## CdSe(100) (F-43m) deposited on AgIn₅Se₈(001) (P-42m)
r2SCAN+rVV10 results
work of separation W_sep: 0.676 J m⁻²
shortest interatomic distance across the interface: 2.58 Å
interface dipole (ID): 0.706 eV

## YBi₂O₄Cl (space group #123), n-type carriers
r2SCAN + spin-orbit coupling results
thermoelectric power (TEP) at 600 K with doping of 1e+18 per cubic centimetre: -442 μV/K
thermoelectric power (TEP) at 600 K with doping of 1e+19 per cubic centimetre: -249 μV/K
thermoelectric power (TEP) at 600 K with doping of 1e+20 per cubic centimetre: -92 μV/K

## Ni₃Rh₃S₈ (space group #166), dilute limit of Si doping
r²SCAN results
remark: it replaces Rh; with a chemical potential of -0.93 eV for the replaced atom
impurity solution energy relative to its pure element: -1.34 eV

## Ba2MgAs2 (space group Cmc21)
r2SCAN+rVV10 results
formation energy: -1.27 eV per atom

## Gd6Zn23 (space group Fm-3m)
r²SCAN results
maximum sphere-projected spin moment: 7.19 Bohr magnetons
altermagnetic stabilisation energy, min E_other − min E_AM: -20 meV per magnetic atom

## AuCu₂Zn (space group #123), neutral Au_Cu center, supercell size: 32 atoms
LDA results
mean density of states in a window of roughly ±0.4 eV centred on E_F: 0.293 states/eV per atom

## YTaN₂ (space group #194)
GGA-PBEsol results
remark: without LO-TO splitting
highest optical phonon frequency at Γ: 659 cm⁻¹

## 3R-ZrCl₂ (space group #160)
MACE-MPA-0 (a learned potential that was trained on PBE), at its own relaxed structure and not DFT's results
formation energy: -1.66 eV per atom
expt.: ZrCl2 (phase not stated): formation enthalpy = -120 kcal/mol (single crystal, 298.15 K)

## Sm₃Au₃Bi₄ (space group #220)
r2SCAN+rVV10 results
number of electrons in occupied 6p states per Bi atom: 3.6
Bi 6p-band center vs. VBM (occupied states): -2.52 eV

## AgTi₂Te₄ (space group #2)
r2SCAN+rVV10 results
nearest-neighbour Ti–Te distance: 2.74 Å
nearest-neighbour Ag–Te distance: 2.91 Å

## Bi₂OS₂ (space group #36)
r²SCAN results
K/μ: 2.08
longitudinal elastic wave velocity (v_l): 3.25 km/s
speed of sound (transverse waves): 1.76 km/s
mean sound speed: 1.96 km/s
T_D: 206 K
theoretical minimum κ_L: 0.47 W/(m·K)

## Sc₂Ru₂In (space group #71)
r²SCAN results
DOS at the Fermi level: 0.48 per eV per atom

## ScTaCo₂Sb₂ (space group #31), n-type carriers
HSE06 + spin-orbit coupling results
peak thermoelectric power factor per relaxation time at 300 K: 16 ×10¹⁰ W/(m K² s)
peak thermoelectric power factor per relaxation time at 600 K: 41 ×10¹⁰ W/(m K² s)
peak thermoelectric power factor per relaxation time at 900 K: 64 ×10¹⁰ W/(m K² s)

## COS (space group R3m)
r2SCAN-L results
electron effective mass m*: 1.92 m₀

## Ag₄AuZn (space group #38)
r²SCAN results
interband part of Im ε(ω) at a photon energy of 3 eV: 3.0
interband part of Im ε(ω) at a photon energy of 5 eV: 3.9

## Hf₂NiIr₅ (space group #55)
r²SCAN results
volume per atom: 14.9 A^3/atom

## BaAu₂GeSe₂S₂ (space group #5)
r2SCAN+rVV10 results
splitting of the top two valence bands: 1.15 eV

## In6TeO12 (space group R-3), at 300 K
r²SCAN results
lattice thermal conductivity κ_L: 5.2 W/(m·K)
lattice thermal conductivity κ_pure of isotopically pure material: 5.2 W/(m·K)
phonon thermal conductivity for a grain size of 100 nm: 3.1 W/(m·K)
lattice thermal diffusivity α_L: 2.0 mm²/s
volumetric heat capacity at constant volume: 2.61 MJ/(m³ K)
heat-capacity-weighted mean anharmonic linewidth relative to frequency (%): 2.4

## ZnGa2S4 (space group Fd-3m)
HSE results
calculated lowest direct bandgap: 2.49 eV

## Hf₂PdAl₃ (space group #194)
r²SCAN results
interband part of Im ε(ω) at a photon energy of 3 eV: 13
interband part of Im ε(ω) at a photon energy of 5 eV: 9.5

## SrLaAg₃ (space group #63)
r²SCAN results
elastic constant C44: 17.2 GPa
elastic constant C55: 21.0 GPa
elastic constant C66: 16.7 GPa

## Ag₄Zn₃Al (space group #139)
r²SCAN results
interband part of Im ε(ω) at a photon energy of 3 eV: 9.7
interband part of Im ε(ω) at a photon energy of 5 eV: 2.9

## La(CO3)F (space group P-62m)
HSE results
calculated energy gap: 6.84 eV

## NZP-type SrZr₄(PO₄)₆, Srᵢ center
r2SCAN with HSE06 band edges results
remark: further charges may be stable
double donor level (2+/+) above E_v: 5.33 eV
double donor level (2+/+) below E_c: 1.08 eV

## BaSrCu2Se2F2 (space group P4mm)
r²SCAN results
powder SHG coefficient: 5.29 pm/V
max. d_SHG (all polarizations parallel): 6.23 pm/V
Miller coefficient: 0.061 pm/V

## Fr₂AgSbCl₆ (space group #225)
r2SCAN+rVV10 results
convex hull distance ΔE_hull: 0.0 meV atom⁻¹
mass per unit volume: 4.87 g/cc
spin-orbit-corrected formation energy per atom: -1.561 eV per atom

## Cu₂ZrTeSeS (space group #12)
r2SCAN shifted to the HSE06 gap results
calculated blueshift of the absorption onset from the bandgap: 0.25 eV
absorption threshold for vertical transitions at α = 10 μm⁻¹: 1.82 eV
α_direct at λ = 589 nm: 18 per μm
maximum theoretical PV efficiency for a 0.5-micrometer-thick absorber (direct absorption only): 20.7 %

## TiVMoCo (space group #99)
r²SCAN results
ε_1 at 633 nm: -3.7
imaginary part of the dielectric function at 633 nm: 35

## AsTe₂ (space group #12)
r²SCAN results
a: 15.11 Å
cell parameter along the b axis: 4.019 Å
lattice parameter c: 6.267 Å
mass per unit volume: 6.143 g/cc
average nearest-neighbor distance: 2.693 Å
lattice angle β of the conventional cell: 110.3 °

## monoclinic BaBiO₃ (space group #12)
r2SCAN + spin-orbit coupling results
remark: The undoped crystal's own electrons and holes change the coefficient by 10 μV/K or more up to 10¹⁸ per cm³ at 300 K, up to 10²⁰ at 600 K and up to 10²⁰ at 900 K, and the second set's often at heavier doping and lower temperature too. Those values, of which some even have their sign reversed, hang on the gap, and on giving electrons and holes the same relaxation time. r2SCAN usually makes a gap too narrow. HSE06 gives these bands a gap of 0.59 eV
undoped electrical conductivity over relaxation time at 300 K: 0.053 ×10¹⁸ per Ω m s
undoped electrical conductivity over relaxation time at 600 K: 1.2 ×10¹⁸ per Ω m s
undoped electrical conductivity over relaxation time at 900 K: 4.3 ×10¹⁸ per Ω m s

## Al₂VO₅ (space group #63)
r2SCAN+U results
remark: without LO-TO splitting
highest optical phonon frequency at Γ: 912 cm⁻¹

## periclase (MgO), Ti_Mg–Sc_Mg complex
HSE results
remark: shallow levels aren't counted
maximum stable defect charge q: 3 e
lowest stable charge state q_min: 0 e